| Compound | Functional | Result |
|---|---|---|
| hexagonal Nd(0001) on a cubic CaO(100) substrate | r2SCAN+rVV10 | minimum atom–atom distance between film and substrate 2.53 Å; interfacial dipole shift 2.46 eV |
| Im-3m W(100) on F-43m BAs(100), fit 3 | r2SCAN+rVV10 | minimum atom–atom distance between film and substrate 2.13 Å; interfacial dipole shift -0.296 eV |
| hexagonal Ti(0001) on an orthorhombic Si2N2O(110) substrate | r2SCAN+rVV10 | minimum atom–atom distance between film and substrate 1.99 Å; interfacial dipole shift 0.46 eV |
| fcc Pd(100) on a rock-salt LiF(100) substrate | r2SCAN+rVV10 | minimum atom–atom distance between film and substrate 2.57 Å; interfacial dipole shift 1.40 eV |
| rhombohedral Y2C(0001) on a rhombohedral Al2O3(0001) substrate | r2SCAN+rVV10 | minimum atom–atom distance between film and substrate 2.71 Å; interfacial dipole shift 1.95 eV |
| P-3m1 Sb2Te(0001) on P63/m Sr3GaN3(0001) | r2SCAN+rVV10 | minimum atom–atom distance between film and substrate 2.84 Å; interfacial dipole shift 1.02 eV |
| hexagonal Pr(0001) on a rhombohedral MoS2(0001) substrate | r2SCAN+rVV10 | minimum atom–atom distance between film and substrate 2.83 Å; interfacial dipole shift -1.46 eV |
| tetragonal HfO2(001) on a tetragonal LaCuOS(001) substrate | r2SCAN+rVV10 | minimum atom–atom distance between film and substrate 1.96 Å |
| hexagonal Dy(0001) on a zircon-type YVO4(100) substrate | r2SCAN+rVV10 | minimum atom–atom distance between film and substrate 2.24 Å; interfacial dipole shift -1.09 eV |
| orthorhombic Pd2B(101) on a hexagonal InN(10-10) substrate | r2SCAN+rVV10 | minimum atom–atom distance between film and substrate 1.36 Å; interfacial dipole shift 0.540 eV |
| tetragonal Nb5Ge3(211) on a rhombohedral Th3N4(0001) substrate | r2SCAN+rVV10 | minimum atom–atom distance between film and substrate 2.02 Å; interfacial dipole shift 1.29 eV |
| cubic SrTl(110) on a tetragonal NbP(001) substrate | r2SCAN+rVV10 | minimum atom–atom distance between film and substrate 2.95 Å |
| body-centered tetragonal In(110) on a cubic BAs(100) substrate, fit 4 | r2SCAN+rVV10 | minimum atom–atom distance between film and substrate 2.38 Å; interfacial dipole shift -1.15 eV |
| rutile RuO2(100) on a rhombohedral BaTiO3(11-20) substrate | r2SCAN+rVV10 | minimum atom–atom distance between film and substrate 1.92 Å; interfacial dipole shift 1.06 eV |
| tetragonal NbAs(001) on a fcc Rh(111) substrate, fit 3 | r2SCAN+rVV10 | minimum atom–atom distance between film and substrate 2.50 Å; Φ(NbAs) − Φ(Rh) -0.913 eV |
| tetragonal Mo5Ge3(110) on a cubic Si(111) substrate | r2SCAN+rVV10 | minimum atom–atom distance between film and substrate 2.33 Å |
| trigonal NiTe2(0001) on a cubic BAs(110) substrate | r2SCAN+rVV10 | minimum atom–atom distance between film and substrate 2.36 Å; interfacial dipole shift -0.33 eV |
| Cmcm FeAl6(001) on Pnma LaScO3(001) | r2SCAN+rVV10 | minimum atom–atom distance between film and substrate 1.79 Å; interfacial dipole shift 1.74 eV |
| cubic LaPt2(100) on a monoclinic As2Te3(001) substrate | r2SCAN+rVV10 | minimum atom–atom distance between film and substrate 2.43 Å; interfacial dipole shift -1.17 eV |
| orthorhombic W2C(010) on a rhombohedral InGaZnO4(11-20) substrate | r2SCAN+rVV10 | minimum atom–atom distance between film and substrate 1.96 Å; interfacial dipole shift 0.70 eV |
| D0a TaNi3(001) on a rhombohedral Ga2O3(0001) substrate | r2SCAN+rVV10 | minimum atom–atom distance between film and substrate 2.08 Å; interfacial dipole shift 0.10 eV |
| hexagonal NbAu2(11-20) on a cubic CuI(100) substrate, fit 2 | r2SCAN+rVV10 | minimum atom–atom distance between film and substrate 2.53 Å; interfacial dipole shift -0.184 eV |
| orthorhombic Fe3Al2Si4(010) on a tetragonal CdZnTe2(112) [zincblende (110)] substrate | r2SCAN+rVV10 | minimum atom–atom distance between film and substrate 2.37 Å; interfacial dipole shift -0.12 eV |
| defect chalcopyrite ZnIn2Te4(100) on a zinc-blende AlSb(100) substrate | r2SCAN+rVV10 | minimum atom–atom distance between film and substrate 2.63 Å |
| Cmcm NaAlF4(010) on P3221 SiO2(10-10) | r2SCAN+rVV10 | minimum atom–atom distance between film and substrate 1.71 Å |
| rutile IrO2(100) on a perovskite YCrO3(001) substrate | r2SCAN+rVV10 | minimum atom–atom distance between film and substrate 1.91 Å; interfacial dipole shift 1.90 eV |
| C15 NdMg2(100) on a cubic AlP(100) substrate | r2SCAN+rVV10 | minimum atom–atom distance between film and substrate 2.53 Å; interfacial dipole shift -2.23 eV |
| Fm-3m VN(100) on C2/c Ta2O5(100) | r2SCAN+rVV10 | minimum atom–atom distance between film and substrate 2.01 Å; interfacial dipole shift -0.806 eV |
| orthorhombic HfSi2(010) on an orthorhombic BaTiO3(100) substrate | r2SCAN+rVV10 | minimum atom–atom distance between film and substrate 2.11 Å; interfacial dipole shift -0.07 eV |
| rhombohedral LaSb5O12(10-14) on a monoclinic Cu2GeS3(010) substrate | r2SCAN+rVV10 | minimum atom–atom distance between film and substrate 1.62 Å |
| cubic TmMg(110) on a rhombohedral Bi2GeTe4(0001) substrate | r2SCAN+rVV10 | minimum atom–atom distance between film and substrate 2.75 Å; interfacial dipole shift -0.436 eV |
| I4/mcm Mo5Ge3(100) on I4/mmm Ba4As2O(001) | r2SCAN+rVV10 | minimum atom–atom distance between film and substrate 2.61 Å; interfacial dipole shift 1.05 eV |